Simulation summary

According to r2SCAN+rVV10 shifted to the HSE06 gap, hexagonal Br4H2NdTm (P-6m2, #187) has an ordinary-ray index of refraction at a wavelength of 589 nm of 2.18 and a refractive index along the c axis at 589 nm of 2.08.

According to r2SCAN+rVV10 shifted to the HSE06 gap, rhombohedral Br6KSn2Tl (R3, #146) has an ordinary-ray index of refraction at a wavelength of 589 nm of 2.31 and a refractive index along the c axis at 589 nm of 2.21.

According to r2SCAN+rVV10 shifted to the HSE06 gap, orthorhombic Cl3HgLi (Cmc21, #36) has a n (E ∥ a, λ = 589 nm) of 1.93, a refractive index for 589 nm light polarised parallel to the b-axis of 1.94 and a refractive index along the c axis at 589 nm of 1.95.

At the r2SCAN+U+rVV10 shifted to the HSE06 gap level, monoclinic Cl6LiMnSr (C2, #5) shows a 589 nm refractive index along an indicatrix axis inclined at 35° to a of 1.61, a refractive index at 37° from [001] at a wavelength of 589 nm of 1.86 and a refractive index for 589 nm light polarised parallel to the b-axis of 1.88.

According to r2SCAN+rVV10 shifted to the HSE06 gap, monoclinic BrLaS (P21/c, #14) has a refractive index (589 nm, nearly ⊥ bc plane) of 2.23, a refractive index at 4° from [001] at a wavelength of 589 nm of 2.33 and a refractive index for 589 nm light polarised parallel to the b-axis of 2.34.

At the r2SCAN shifted to the HSE06 gap level, monoclinic BaNb2O8Ti (C2/m, #12) shows a refractive index for 589 nm light polarised parallel to the b-axis of 1.97, a refractive index (589 nm, nearly ⊥ bc plane) of 1.98 and a refractive index at 4° from [001] at a wavelength of 589 nm of 2.01.

According to r2SCAN shifted to the HSE06 gap, monoclinic H5O8P2Tl (C2/c, #15) has a 589 nm refractive index along an indicatrix axis inclined at 40° to a of 1.60, a refractive index for 589 nm light polarised parallel to the b-axis of 1.64 and a refractive index at 28° from [001] at a wavelength of 589 nm of 1.65.

According to r2SCAN shifted to the HSE06 gap, tetragonal BaNa2O4Si (I-42m, #121) has an ordinary-ray index of refraction at a wavelength of 589 nm of 1.67 and a refractive index along the c axis at 589 nm of 1.71.

According to r2SCAN shifted to the HSE06 gap + SOC, tetragonal IK2N3 (P4/mbm, #127) has an ordinary-ray index of refraction at a wavelength of 589 nm of 1.89 and a refractive index along the c axis at 589 nm of 1.65.

According to r2SCAN+rVV10 shifted to the HSE06 gap, orthorhombic AlBa2SbTe5 (Pnma, #62) has a n (E ∥ a, λ = 589 nm) of 3.52, a refractive index for 589 nm light polarised parallel to the b-axis of 3.78 and a refractive index along the c axis at 589 nm of 3.54.

At the r2SCAN shifted to the HSE06 gap level, monoclinic As2K4O16U3 (P21/c, #14) shows a refractive index for 589 nm light polarised parallel to the b-axis of 1.81, a refractive index at 589 nm nearly normal to the ab plane of 1.83 and a 589 nm refractive index along an indicatrix axis inclined at 4° to a of 1.85.

According to r2SCAN+rVV10 shifted to the HSE06 gap, monoclinic MnS4Si (C2/m, #12) has a 589 nm refractive index along an indicatrix axis inclined at 41° to a of 3.25, a refractive index for 589 nm light polarised parallel to the b-axis of 4.35 and a refractive index at 15° from [001] at a wavelength of 589 nm of 4.62.

At the r2SCAN+U shifted to the HSE06 gap level, tetragonal CrFe2O4 (P41, #76) shows an ordinary-ray index of refraction at a wavelength of 589 nm of 2.45 and a refractive index along the c axis at 589 nm of 2.44.

At the r2SCAN+rVV10 shifted to the HSE06 gap level, trigonal AgBr6CsPt (P312, #149) shows an ordinary-ray index of refraction at a wavelength of 589 nm of 2.32 and a refractive index along the c axis at 589 nm of 2.10.

At the r2SCAN+rVV10 shifted to the HSE06 gap level, triclinic C17H14S (P-1, #2) shows a 589 nm refractive index along an indicatrix axis inclined at 57° to a of 1.74, a refractive index at 36° from [001] at a wavelength of 589 nm of 1.89 and a 589 nm refractive index along an indicatrix axis inclined at 32° to b of 2.14.

At the r2SCAN shifted to the HSE06 gap level, hexagonal AsTe3V3 (P63/m, #176) shows an ordinary-ray index of refraction at a wavelength of 589 nm of 2.96 and a refractive index along the c axis at 589 nm of 3.55.